Simulation summary

Within r2SCAN+rVV10 shifted to the HSE06 gap, copper(II) fluorosulfate (P-1, #2) is found to have a n(0) of 1.56, an optical dielectric constant of 2.44, an index of refraction n for 589 nm light of 1.57, an optical anisotropy Δn in the long-wavelength limit of 0.106, an optical birefringence at 589 nm of 0.117 and an Abbe number of 56.
Within r2SCAN+rVV10 shifted to the HSE06 gap, C14H12O8SZn (P2/c, #13) is found to have a n(0) of 1.79, an optical dielectric constant of 3.20, an index of refraction n for 589 nm light of 1.84, an optical anisotropy Δn in the long-wavelength limit of 0.155, an optical birefringence at 589 nm of 0.168 and an Abbe number of 21.
C19H13ClN2O2 (P-1) was studied in r2SCAN+rVV10 shifted to the HSE06 gap, where its n(0) equals 1.84, its optical dielectric constant equals 3.40, its index of refraction n for 589 nm light equals 2.00, its optical anisotropy Δn in the long-wavelength limit equals 0.140, its optical birefringence at 589 nm equals 0.206 and its direct absorption onset at α = 1 μm⁻¹ equals 2.12 eV.
Within r2SCAN shifted to the HSE06 gap, Li2SnN2 (P-3m1, #164) is found to have a n(0) of 2.34, an optical dielectric constant of 5.46, an index of refraction n for 589 nm light of 2.43, an optical anisotropy Δn in the long-wavelength limit of 0.106, an optical birefringence at 589 nm of 0.117 and an Abbe number of 20.
Within r2SCAN+rVV10 shifted to the HSE06 gap, C8H4CaO4 (P21/c, #14) is found to have a n(0) of 1.69, an optical dielectric constant of 2.86, an index of refraction n for 589 nm light of 1.73, an optical anisotropy Δn in the long-wavelength limit of 0.162, an optical birefringence at 589 nm of 0.184 and an Abbe number of 27.
KAgPu2Cl8 (P2/m) was studied in r2SCAN+rVV10 shifted to the HSE06 gap, where its n(0) equals 1.73, its optical dielectric constant equals 2.99, its index of refraction n for 589 nm light equals 1.75, its optical anisotropy Δn in the long-wavelength limit equals 0.091, its optical birefringence at 589 nm equals 0.101 and its Abbe number equals 40.
BaCdS2 (Pnma, #62) was studied in r2SCAN+rVV10 shifted to the HSE06 gap, where its n(0) equals 2.34, its optical dielectric constant equals 5.46, its index of refraction n for 589 nm light equals 2.48, its optical anisotropy Δn in the long-wavelength limit equals 0.012, its optical birefringence at 589 nm equals 0.027 and its direct absorption onset at α = 1 μm⁻¹ equals 2.89 eV.
Within r2SCAN+rVV10 shifted to the HSE06 gap, Cs2Cu2PaSe4 (C2/m, #12) is found to have a n(0) of 2.40, an optical dielectric constant of 5.75, an index of refraction n for 589 nm light of 2.55, an optical anisotropy Δn in the long-wavelength limit of 0.238, an optical birefringence at 589 nm of 0.276 and a direct absorption onset at α = 1 μm⁻¹ of 2.05 eV.
Within r2SCAN+U shifted to the HSE06 gap, cobalt tetraborate (Cmcm, #63) is found to have a n(0) of 1.75, an optical dielectric constant of 3.05, an index of refraction n for 589 nm light of 1.76, an optical anisotropy Δn in the long-wavelength limit of 0.024, an optical birefringence at 589 nm of 0.026 and an Abbe number of 82.
La2SnS5 (Pbam, #55) was studied in r2SCAN shifted to the HSE06 gap, where its n(0) equals 3.00, its optical dielectric constant equals 8.99, its index of refraction n for 589 nm light equals 3.03, its optical anisotropy Δn in the long-wavelength limit equals 0.135, its optical birefringence at 589 nm equals 0.080 and its direct absorption onset at α = 1 μm⁻¹ equals 0.77 eV.
Cs4Ca3F10 (I4/mmm) was studied in r2SCAN shifted to the HSE06 gap, where its n(0) equals 1.50, its optical dielectric constant equals 2.26, its index of refraction n for 589 nm light equals 1.51, its optical anisotropy Δn in the long-wavelength limit equals 0.002, its optical birefringence at 589 nm equals 0.002 and its Abbe number equals 87.